{"formula": "Y2O2(SO4)", "sg": "I-42m", "xc": "r2SCAN meta-GGA", "electron DOS effective mass [m0]": 1.6, "300 K effective density of conduction-band states NC [per cm³]": 4.9e+19, "energy offset of the second conduction band from the first [eV]": 0.18, "effective mass of holes [m0]": 3.1, "valence-band density-of-states effective mass [m0]": 13, "effective density of states in the valence band at room temperature [per cm³]": 1.2e+21}
{"formula": "AsTeAt", "sg": "P3m1, No. 156", "xc": "r2SCAN+rVV10", "electron DOS effective mass [m0]": 0.62, "300 K effective density of conduction-band states NC [per cm³]": 1.2e+19, "energy offset of the second conduction band from the first [eV]": 0.45, "effective mass of holes [m0]": 0.51, "valence-band density-of-states effective mass [m0]": 2.9, "effective density of states in the valence band at room temperature [per cm³]": 1.2e+20}
{"formula": "Rb₂ZrW₃O₁₂", "sg": "C2, No. 5", "xc": "r2SCAN meta-GGA", "electron DOS effective mass [m0]": 4.7, "300 K effective density of conduction-band states NC [per cm³]": 2.5e+20, "energy offset of the second conduction band from the first [eV]": 0.60, "effective mass of holes [m0]": 3.2, "valence-band density-of-states effective mass [m0]": 6.9, "effective density of states in the valence band at room temperature [per cm³]": 4.6e+20}
{"formula": "Ba₂SrAs₂", "sg": "P-3m1, No. 164", "xc": "r2SCAN+rVV10", "electron DOS effective mass [m0]": 0.65, "300 K effective density of conduction-band states NC [per cm³]": 1.3e+19, "energy offset of the second conduction band from the first [eV]": 1.43, "effective mass of holes [m0]": 0.56, "valence-band density-of-states effective mass [m0]": 0.91, "effective density of states in the valence band at room temperature [per cm³]": 2.2e+19}
{"formula": "BaIn₂P₂", "sg": "P2₁/m, No. 11", "xc": "r2SCAN+rVV10", "electron DOS effective mass [m0]": 0.52, "300 K effective density of conduction-band states NC [per cm³]": 9.3e+18, "energy offset of the second conduction band from the first [eV]": 0.28, "effective mass of holes [m0]": 0.68, "valence-band density-of-states effective mass [m0]": 0.94, "effective density of states in the valence band at room temperature [per cm³]": 2.3e+19}
{"formula": "Li₃IBr₂", "sg": "Imm2, No. 44", "xc": "r2SCAN+rVV10", "electron DOS effective mass [m0]": 0.39, "300 K effective density of conduction-band states NC [per cm³]": 6.2e+18, "energy offset of the second conduction band from the first [eV]": 1.23, "effective mass of holes [m0]": 1.2, "valence-band density-of-states effective mass [m0]": 3.1, "effective density of states in the valence band at room temperature [per cm³]": 1.4e+20}
{"formula": "Fe₁₀OF₁₉", "sg": "Amm2, No. 38", "xc": "r2SCAN+U", "electron DOS effective mass [m0]": 13, "300 K effective density of conduction-band states NC [per cm³]": 1.2e+21, "energy offset of the next same-spin conduction band [eV]": 0.01, "energy distance to the bottom of the conduction band of opposite spin [eV]": 2.00, "effective mass of holes [m0]": 27, "valence-band density-of-states effective mass [m0]": 8.5}
{"formula": "Rb₂PbCeS₄", "sg": "P2/m, No. 10", "xc": "r2SCAN+rVV10", "electron DOS effective mass [m0]": 24, "300 K effective density of conduction-band states NC [per cm³]": 3e+21, "energy offset of the second conduction band from the first [eV]": 0.00, "effective mass of holes [m0]": 0.94, "valence-band density-of-states effective mass [m0]": 1.2, "effective density of states in the valence band at room temperature [per cm³]": 3.3e+19}
{"formula": "orthorhombic NdBO₃", "xc": "r2SCAN meta-GGA", "electron DOS effective mass [m0]": 3.5, "300 K effective density of conduction-band states NC [per cm³]": 1.6e+20, "energy offset of the second conduction band from the first [eV]": 0.04, "effective mass of holes [m0]": 1.3, "valence-band density-of-states effective mass [m0]": 3.5, "effective density of states in the valence band at room temperature [per cm³]": 1.6e+20}
{"formula": "MnTi₂SbO₈", "sg": "Cmmm, No. 65", "xc": "r2SCAN+U", "electron DOS effective mass [m0]": 4.8, "300 K effective density of conduction-band states NC [per cm³]": 2.6e+20, "energy offset of the next same-spin conduction band [eV]": 0.63, "effective mass of holes [m0]": 5.5, "valence-band density-of-states effective mass [m0]": 9.4, "effective density of states in the valence band at room temperature [per cm³]": 7.2e+20}
{"formula": "FeZr(PO₄)₃", "sg": "Pna2₁, No. 33", "xc": "r2SCAN+U", "electron DOS effective mass [m0]": 12, "300 K effective density of conduction-band states NC [per cm³]": 1e+21, "energy offset of the next same-spin conduction band [eV]": 0.00, "effective mass of holes [m0]": 36, "valence-band density-of-states effective mass [m0]": 9.3, "effective density of states in the valence band at room temperature [per cm³]": 7.1e+20}
{"formula": "LiHo₃Ge₂O₈F₂", "sg": "C2/c, No. 15", "xc": "r2SCAN meta-GGA", "electron DOS effective mass [m0]": 0.50, "300 K effective density of conduction-band states NC [per cm³]": 8.9e+18, "energy offset of the second conduction band from the first [eV]": 1.31}